Crystal  Theory  Theoretical height of the onset of absorption above the band gap [eV]  Birefringence at 589 nm  Refractive index at 589 nm  experiment
3R-GaSe  an independent-particle absorption spectrum (r2SCAN, shifted to HSE06's gap)  0.34  0.050  2.93  GaSe (hexagonal, P-6m2): size of the birefringence 0.34 (approximate); GaSe (phase not stated): refractive index 3 (at 514 nm, coarsely rounded value)